Calculated properties

| Formula | Symmetry | Functional | Result |
|---|---|---|---|
| cubic Ir7Mg4Sb6 | Im-3m | r²SCAN | modulus of the antimony nuclear quadrupole coupling e²Qq/h 34.3 MHz; position of the highest-frequency peak in the antimony NQR spectrum 10.3 MHz |
| Na3LaSc2Se6 | C2/m | r2SCAN+rVV10 | modulus of the scandium nuclear quadrupole coupling e²Qq/h 0.430 MHz; position of the highest-frequency peak in the scandium NQR spectrum 0.092 MHz |
| tetragonal AlPt2CaSi | I-4m2 | r²SCAN | modulus of the aluminum nuclear quadrupole coupling e²Qq/h 1.62 MHz; position of the highest-frequency peak in the aluminum NQR spectrum 0.485 MHz; Si-site field-gradient asymmetry parameter 0.00 |
| hexagonal InNb4B2P | P-6m2 | r²SCAN | modulus of the boron nuclear quadrupole coupling e²Qq/h 0.080 MHz; position of the highest-frequency peak in the boron NQR spectrum 0.040 MHz; principal EFG component Vzz at the P site -1.09 ×10²¹ V/m²; P-site field-gradient asymmetry parameter 0.00 |
| tetragonal La2CaSiN | P4/mmm | r²SCAN | modulus of the lanthanum nuclear quadrupole coupling e²Qq/h 144 MHz; position of the highest-frequency peak in the lanthanum NQR spectrum 30.8 MHz; principal EFG component Vzz at the Si site -1.07 ×10²¹ V/m²; Si-site field-gradient asymmetry parameter 0.00; principal EFG component Vzz at the N site 2.12 ×10²¹ V/m²; N-site field-gradient asymmetry parameter 0.00 |
| tetragonal LaOCl | P4/nmm | r²SCAN | modulus of the oxygen nuclear quadrupole coupling e²Qq/h 0.105 MHz; position of the highest-frequency peak in the oxygen NQR spectrum 0.031 MHz; principal EFG component Vzz at the Cl site -0.64 ×10²¹ V/m²; Cl-site field-gradient asymmetry parameter 0.00; modulus of the chlorine nuclear quadrupole coupling e²Qq/h 1.26 MHz; position of the highest-frequency peak in the chlorine NQR spectrum 0.632 MHz |
| hexagonal BiSc2As | P63/mmc | r²SCAN | modulus of the bismuth nuclear quadrupole coupling e²Qq/h 114 MHz; position of the highest-frequency peak in the bismuth NQR spectrum 19.0 MHz; principal EFG component Vzz at the As site 0.34 ×10²¹ V/m²; As-site field-gradient asymmetry parameter 0.00; modulus of the arsenic nuclear quadrupole coupling e²Qq/h 2.53 MHz; position of the highest-frequency peak in the arsenic NQR spectrum 1.26 MHz |
| monoclinic V2Mg2CuO8 | P21/c | r²SCAN | modulus of the magnesium nuclear quadrupole coupling e²Qq/h 2.96 MHz; position of the highest-frequency peak in the magnesium NQR spectrum 0.820 MHz; principal EFG component Vzz at the V site 1.21 ×10²¹ V/m²; V-site field-gradient asymmetry parameter 0.97; modulus of the vanadium nuclear quadrupole coupling e²Qq/h 1.52 MHz; position of the highest-frequency peak in the vanadium NQR spectrum 0.292 MHz |
| monoclinic Zn11NiBa | C2/m | r²SCAN | modulus of the nickel nuclear quadrupole coupling e²Qq/h 6.45 MHz; position of the highest-frequency peak in the nickel NQR spectrum 3.22 MHz |
| tetragonal CoLaSi | P4/nmm | r2SCAN+rVV10 | modulus of the cobalt nuclear quadrupole coupling e²Qq/h 54.0 MHz; position of the highest-frequency peak in the cobalt NQR spectrum 11.1 MHz; principal EFG component Vzz at the Si site 0.85 ×10²¹ V/m²; Si-site field-gradient asymmetry parameter 0.47 |
| hexagonal In3ZnSc5 | P63/mcm | r²SCAN | modulus of the indium nuclear quadrupole coupling e²Qq/h 173 MHz; position of the highest-frequency peak in the indium NQR spectrum 28.2 MHz |
| Ca2LaCo4Ga2 | C2/m | r²SCAN | modulus of the lanthanum nuclear quadrupole coupling e²Qq/h 77.5 MHz; position of the highest-frequency peak in the lanthanum NQR spectrum 16.6 MHz; principal EFG component Vzz at the Ga site 9.09 ×10²¹ V/m²; Ga-site field-gradient asymmetry parameter 0.49; modulus of the gallium nuclear quadrupole coupling e²Qq/h 37.6 MHz; position of the highest-frequency peak in the gallium NQR spectrum 19.5 MHz |
| orthorhombic CaSbF5 | Pbcm | r²SCAN | modulus of the antimony nuclear quadrupole coupling e²Qq/h 435 MHz; position of the highest-frequency peak in the antimony NQR spectrum 128 MHz |
| rhombohedral Cu3LaCs2F12 | R-3m | r²SCAN | modulus of the lanthanum nuclear quadrupole coupling e²Qq/h 105 MHz; position of the highest-frequency peak in the lanthanum NQR spectrum 22.6 MHz; principal EFG component Vzz at the Cu site 15.2 ×10²¹ V/m²; Cu-site field-gradient asymmetry parameter 0.05; modulus of the copper nuclear quadrupole coupling e²Qq/h 80.6 MHz; position of the highest-frequency peak in the copper NQR spectrum 40.3 MHz |
| defect stannite ZnGa2Se4 | I-42m | r²SCAN | modulus of the gallium nuclear quadrupole coupling e²Qq/h 0.608 MHz; position of the highest-frequency peak in the gallium NQR spectrum 0.304 MHz; principal EFG component Vzz at the Se site -21.8 ×10²¹ V/m²; Se-site field-gradient asymmetry parameter 0.49 |
| monoclinic C4H10Cl2N6O4Zn | P21/c | r2SCAN+rVV10 | modulus of the chlorine nuclear quadrupole coupling e²Qq/h 6.41 MHz; position of the highest-frequency peak in the chlorine NQR spectrum 3.34 MHz |
| Zr2Rh5As | Pbam | r²SCAN | modulus of the arsenic nuclear quadrupole coupling e²Qq/h 60.7 MHz; position of the highest-frequency peak in the arsenic NQR spectrum 32.5 MHz |
| monoclinic KRb3Cs2F6 | C2/m | r²SCAN | modulus of the potassium nuclear quadrupole coupling e²Qq/h 1.20 MHz; position of the highest-frequency peak in the potassium NQR spectrum 0.624 MHz |
| tetragonal BiZrHf2 | P4/mmm | r²SCAN | modulus of the zirconium nuclear quadrupole coupling e²Qq/h 55.8 MHz; position of the highest-frequency peak in the zirconium NQR spectrum 16.7 MHz; principal EFG component Vzz at the Bi site 13.4 ×10²¹ V/m²; Bi-site field-gradient asymmetry parameter 0.00; modulus of the bismuth nuclear quadrupole coupling e²Qq/h 137 MHz; position of the highest-frequency peak in the bismuth NQR spectrum 22.8 MHz |
| orthorhombic ZrHfGe2 | Pmc21 | r²SCAN | modulus of the zirconium nuclear quadrupole coupling e²Qq/h 7.74 MHz; position of the highest-frequency peak in the zirconium NQR spectrum 2.27 MHz |
| triclinic C14H34CuN4O18S2 | P-1 | r2SCAN+rVV10 | modulus of the sulfur nuclear quadrupole coupling e²Qq/h 2.22 MHz; position of the highest-frequency peak in the sulfur NQR spectrum 1.16 MHz |
| rhombohedral Al2GaGe | R3m | r²SCAN | modulus of the germanium nuclear quadrupole coupling e²Qq/h 15.5 MHz; position of the highest-frequency peak in the germanium NQR spectrum 2.58 MHz |
| Rb2VCl5F | I4mm | r2SCAN+U+rVV10 | modulus of the vanadium nuclear quadrupole coupling e²Qq/h 5.29 MHz; position of the highest-frequency peak in the vanadium NQR spectrum 1.13 MHz; principal EFG component Vzz at the F site 4.85 ×10²¹ V/m²; F-site field-gradient asymmetry parameter 0.00 |
| Sc2Mg3Zn2 | Cmmm | r²SCAN | modulus of the zinc nuclear quadrupole coupling e²Qq/h 14.7 MHz; position of the highest-frequency peak in the zinc NQR spectrum 4.16 MHz |